First-principles data

Within r²SCAN, L12 Rh$_3$Ta is found to have a resistivity ρ at 300 K of 8.4 micro-ohm cm.
AlCuPdRh (F$\bar{4}$3m) (P = 12 GPa) was studied in PBEsol, where its lowest optical-branch frequency at the BZ center (negative for an imaginary mode) equals 200.5 cm^-1.
BiV5O10 (C2/m) was studied in r2SCAN+U, where its m* of holes at 6° from the normal to (100) equals 3.4 m0, its hole effective mass at 6° from the c axis equals 8.1 m0 and its m*$_h$,b equals 12 m0.
Ag2CuSbO4 (P1) was studied in r2SCAN+rVV10 (remark: the magnetic order is undecided), where its net spin moment equals 0.13 Bohr magnetons per atom.
AlCu$_2$Mg$_6$ (Immm) was studied in r²SCAN, where its g(E$_F$) equals 0.31 per eV per atom.
the SiO$_2$ (100) (P4$_1$2$_1$2)/Li$_3$NbO$_4$ (110) (I$\bar{4}$3m) interface was studied in r2SCAN+rVV10, where its minimum atom–atom distance between film and substrate equals 1.62 Å.
Within r2SCAN+rVV10, AuLaCaTe$_3$ (P2$_1$/m) is found to have a bulk modulus K of 39 GPa.
Within r2SCAN+rVV10 shifted to the HSE06 gap, C$_{14}$H$_{16}$N$_2$O$_3$S (Pc) is found to have a theoretical absorption onset relative to the band gap of 0.02 eV, a direct absorption edge (α = 10 μm⁻¹) of 3.22 eV and a direct absorption coefficient at 589 nm of 0.00 per μm.
AlV$_2$C MAX phase was studied in r²SCAN, where its T$_c$ using a Morel–Anderson pseudopotential μ* of 0.10 equals 0.64 K and its T$_c$ using a Morel–Anderson pseudopotential μ* of 0.16 equals 0.00 K.
FeZr$_3$Hf$_3$Se$_2$ (P$\bar{6}$2m) (superlattice with 1/1 periodicity) was studied in r²SCAN, where its E$_{form}$ equals -0.68 eV atom⁻¹.
TaMoN2 (Pmm2) (Pmm2 order with 17% unlike pairs) was studied in HISS, where its N(E) within ~0.4 eV of E$_F$ equals 0.281 states/eV per atom.
Fe$_2$MnTa$_3$ (Cmmm) was studied in r²SCAN, where its V/N equals 14.2 Å³ per atom.
KSe$_2$Br$_4$ (P1) was studied in r2SCAN+rVV10, where its E$_{form}$ equals -0.61 eV atom⁻¹.
Ga$_4$InAu$_3$Ca$_2$ (P$\bar{4}$m2) was studied in r²SCAN, where its V/N equals 20.8 Å³ per atom.
A F$_{O}$ center in non-crystalline Nb$_2$O$_5$ (site-averaged) was studied in HSE06 (remark: this method failed its lab check; a learned potential made the glass), where its (+1/0) defect level above the top of the valence band equals 3.93 eV, its (+1/0) defect level below the bottom of the conduction band equals 0.38 eV, its (0/-1) defect level above the top of the valence band equals 3.92 eV and its (0/-1) defect level below the bottom of the conduction band equals 0.39 eV.
Within rVV10, ordered WS$_{1.5}$Se$_{0.5}$ (R3m) (R3m ordered phase, 20% dissimilar pairs) is found to have an E$_{form}$ of -0.78 eV atom⁻¹.
B-type Sc2O3 (C2/m) (-1.5% uniaxial strain along [001]) was studied in PET-OMAD-S (machine-learned potential), where its energy relative to the unstrained structure equals 2.332 meV/atom and its longitudinal stress in uniaxial tension (+) or compression (−) equals -4.559 GPa.
Cu$_2$Na$_3$O$_4$ (P2$_1$/c) was studied in r²SCAN, where its m*$_h$,b equals 2.1 m0.
C$_{11}$H$_{11}$NO$_4$ (P2$_1$) was studied in r2SCAN+rVV10 shifted to the HSE06 gap, where its index of refraction at 589 nm for light polarized 7° from the c-axis equals 1.59, its refractive index at 589 nm nearly normal to the bc plane equals 1.77 and its n$_b$(589 nm) equals 1.79.
Within r2SCAN with hybrid band edges, amorphous CaO on InP (remark: a learned potential made the glass; this method failed its lab check) is found to have a conduction-band offset ΔE$_c$ (barrier for electrons) of 1.958 eV and a valence-band offset ΔE$_v$ (barrier for holes) of 1.481 eV.
GaHTe (Cm) was studied in HSE06, where its theoretical bandgap energy equals 1.99 eV.
Ni$_3$RuCu$_3$Mo (Amm2) was studied in SevenNet-0 (machine-learned potential), where its E$_{form}$ equals 0.09 eV atom⁻¹.
Within r2SCAN+rVV10, Cd$_2$CaCs$_2$Se$_4$ (C2/m) is found to have a 5p orbital population per Cs atom (occupied states) of 6.0, an occupied Cs 5p band centre relative to the VBM of -8.22 eV, a 4d orbital population per Cd atom (occupied states) of 10, an occupied Cd 4d band centre relative to the VBM of -8.09 eV, a 4p orbital population per Se atom (occupied states) of 5.3 and an occupied Se 4p band centre relative to the VBM of -1.55 eV.
Nb$_5$Ca$_5$O$_{17}$ (Pnnm) was studied in r²SCAN, where its mass per unit volume equals 4.46 g cm⁻³, its E$_{hull}$ (compound itself excluded from the hull) equals 27 meV/atom, its cohesive energy equals 6.52 eV atom⁻¹ and its DOS(E$_F$) equals 0.10 per eV per atom.
C$_6$H$_6$O$_5$S (P2$_1$/c) was studied in r2SCAN+rVV10, where its V$_{zz}$ at the S nucleus equals -18.6 ×10²¹ V/m², its S quadrupolar asymmetry parameter η$_Q$ equals 0.33, its absolute value of the nuclear quadrupole coupling constant of sulfur equals 31.1 MHz and its highest nuclear quadrupole resonance frequency of sulfur equals 15.9 MHz.
EuB2O4 (Pbcn) was studied in r²SCAN, where its μ$_{0M}$ equals 0.96 T.
Sc3RbCu2O6 (C2/m) was studied in AK13, where its extinction coefficient k at 193 nm equals 1.290 and its isotropically averaged refractive index n(λ → ∞) equals 2.077.
PuLi$_3$Se$_3$ (R$\bar{3}$) was studied in r²SCAN, where its E$_{form}$ equals -1.60 eV atom⁻¹.
Within WC, MoMg$_2$O$_5$ (Cmcm) is found to have a theoretical minimum direct band gap of 2.105 eV.
TiZr$_2$S$_2$Se$_4$ (P3m1) was studied in r2SCAN+rVV10, where its E$_{form}$ equals -1.56 eV atom⁻¹.
Within r²SCAN, NiYCaS$_3$ (Cmcm) (remark: elastically unstable) is found to have an elastic modulus c$_{44}$ of -1.0 GPa, an elastic modulus c$_{55}$ of 30.3 GPa and an elastic modulus c$_{66}$ of 42.6 GPa.
SnIn$_4$S$_4$ (Pa$\bar{3}$) was studied in r2SCAN+rVV10, where its energy above the ground-state hull equals 0.0 meV/atom, its cohesive energy equals 3.58 eV atom⁻¹, its mass per unit volume equals 4.90 g cm⁻³ and its energy of formation including the spin-orbit interaction equals -0.651 eV atom⁻¹. Experimentally, SnIn4S4 (cubic) has a density of 4.981 g/cm³ (calculated from X-ray cell).